Simulation summary

r2SCAN+rVV10 run on La6AsP2Se3 (space group C2/m) finished: ΔEf = -2.12 eV per atom
r2SCAN+U run on FeAlW2O8 (space group P-1) finished: ΔEf = -2.28 eV per atom
r2SCAN+U run on cubic V3P2O8 (space group P4332, no. 212) finished: ΔEf = -2.44 eV per atom
r2SCAN meta-GGA run on tetragonal In3CuP2S2 (space group P-4m2, no. 115) finished: ΔEf = -0.50 eV per atom
PET-OMAD-S (machine-learned potential) run on tetragonal ZnAu2Cd3 (space group P4/mmm, no. 123) finished: ΔEf = -0.11 eV per atom
r2SCAN meta-GGA run on monoclinic Pu4Sb2AsN2 (space group C2/m, no. 12) finished: ΔEf = -1.25 eV per atom
PET-MAD-S 1.6+D3(BJ) (machine-learned potential) run on monoclinic MgBrAt (space group C2/m, no. 12) finished: ΔEf = -1.48 eV per atom
DFT (PBEsol) run on Zr4ZnInN2 (space group P-6m2) finished: ΔEf = -1.15 eV per atom
r2SCAN meta-GGA run on Ba2Ta2O7 (space group Cmcm) finished: ΔEf = -3.29 eV per atom
LAK run on cubic AlLaCl6 (space group Fm-3m, no. 225) finished: ΔEf = -2.17 eV per atom
r2SCAN meta-GGA run on CaTcIrSi2 (space group I-4m2) finished: ΔEf = -0.80 eV per atom
r2SCAN meta-GGA run on monoclinic Ni5TiGe (space group Cm, no. 8) finished: ΔEf = -0.32 eV per atom
PET-MAD-S 1.6 (machine-learned potential) run on monoclinic B4PAsBiSb (space group Pm, no. 6) finished: ΔEf = 0.27 eV per atom
r2SCAN meta-GGA run on MgZr9In2 (space group P4/mmm) finished: ΔEf = -0.19 eV per atom
r2SCAN meta-GGA run on Rb2SiAs2 (space group Ibam) finished: ΔEf = -0.58 eV per atom
r2SCAN meta-GGA run on tetragonal PtIrSc2 (space group P4/mmm, no. 123) finished: ΔEf = -1.20 eV per atom
r2SCAN-L run on rhombohedral Zn3HgCdS5 (space group R3m, no. 160) (remark: doubtful: it includes the strain energy of another functional's geometry) finished: ΔEf = -0.72 eV per atom
r2SCAN meta-GGA run on BaMgH4 (space group Cmcm) finished: ΔEf = -0.51 eV per atom
BEEF-vdW run on half-Heusler BiPdEr finished: ΔEf = -0.85 eV per atom
r2SCAN+U run on monoclinic V3O5F (space group P2/m, no. 10) finished: ΔEf = -2.61 eV per atom
DFT-LDA run on trigonal SnTlAgF6 (space group P312, no. 149) (remark: doubtful: it includes the strain energy of another functional's geometry) finished: ΔEf = -2.12 eV per atom
r2SCAN+rVV10 run on rhombohedral Bi3AsSe6 (space group R3m, no. 160) (remark: doubtful: it includes the strain energy of another functional's geometry) finished: ΔEf = -0.33 eV per atom
DFT-LDA run on hexagonal SrLiP (space group P63/mmc, no. 194) finished: ΔEf = -1.05 eV per atom
r2SCAN meta-GGA run on tetragonal AlPd6Hf (space group P4/mmm, no. 123) finished: ΔEf = -0.76 eV per atom